First-principles data

Crystal  Space group  System  experiment  Theory  Remark  Result
Ni7Si8  P2/m  -  -  DFT-r2SCAN  -  Drude plasma frequency 4.25 eV; Fermi-surface rms average of v_F 5.27 ×10⁵ m/s; ρλ 15.3 ×10⁻¹⁶ Ω m²; smallest intraband plasma frequency 2.35 eV; max. plasma freq. 5.79 eV; electrical resistivity times electron mean free path (ρ·λ) for transport along the best axis 8.83 ×10⁻¹⁶ Ω m²
monoclinic HfPtSi  P2_1/m, no. 11  -  -  rev-vdW-DF2  -  density of states within about 0.4 eV of the Fermi energy 0.285 states/eV per atom
CdCl2-type cobaltous chloride  -  -  -  DFT-PBE  -  magnetic moment 1.00 μ_B/atom
Y2LuF3Br6  C2/m  -  -  HSE06+D3(BJ)  -  ΔH_f -2.97 eV per atom
monoclinic molybdenum diphosphide (MoP2)  C2/m, no. 12  P = 9 GPa  -  DFT-PBEsol  without LO-TO splitting  highest-frequency Γ mode without LO–TO splitting 518 cm^-1
15R-zinc monosulfide  R3m, no. 160  biaxial ε_∥ = +0.8%, (0001) plane  unstrained ZnS (phase not stated): electronic permittivity 5, refractive index 2.356 (298 K); unstrained ZnS (wurtzite, P63mc): size of the birefringence 0.004 (single crystal, at 1400 nm)  DFT-r2SCAN  -  lowest zone-centre optic mode frequency (negative when imaginary) 49.82 cm^-1; average ε_∞ 5.389; long-wavelength index of refraction (isotropic average) 2.321; extraordinary minus ordinary refractive index 0.006
monoclinic LaRh2As2  C2/m, no. 12  -  -  DFT-r2SCAN  -  interband ε_2 averaged over 800–2500 nm 23
tetragonal K4W2OCl10  I4/mmm, no. 139  -  -  r2SCAN+U+rVV10  -  principal EFG component V_zz at the W site -18.8 ×10²¹ V/m²; tungsten electric field gradient (EFG) asymmetry parameter 0.00; principal EFG component V_zz at the O site -0.89 ×10²¹ V/m²; oxygen electric field gradient (EFG) asymmetry parameter 0.05; O quadrupolar coupling constant C_Q (absolute value) 0.548 MHz; highest nuclear quadrupole resonance frequency of oxygen 0.164 MHz